r²SCAN gives orthorhombic Ca2Cu3O5 in Cmmm, orthorhombic (300 K) a frequency ω at which the normalized cumulative κL of 100 nm grains reaches 50% of 130 cm⁻¹ and a frequency ω at which the normalized cumulative κL of 100 nm grains reaches 90% of 267 cm⁻¹.
r2SCAN+rVV10 predicts that amorphous Al20.6Si19.8O37.5N22 (remark: a learned potential made the glass) has a mean Born effective charge of aluminum of 2.76 e, a mean Born effective charge of nitrogen of -2.21 e, a mean Born effective charge of oxygen of -1.90 e and a mean Born effective charge of silicon of 3.16 e.
r2SCAN+rVV10 predicts that monoclinic Rb2TlAgBr6 in P2_1/c, monoclinic has a Bader volume averaged over Rb sites of 28.9 Å³, a Bader volume averaged over Tl sites of 20.1 Å³, a Bader volume averaged over Ag sites of 18.8 Å³ and a Bader volume averaged over Br sites of 37.5 Å³.
r2SCAN + spin-orbit coupling gives monoclinic HfTi2Te4 in C2/m, monoclinic an orbital moment μL of Ti for b-axis magnetisation of -0.027 μB.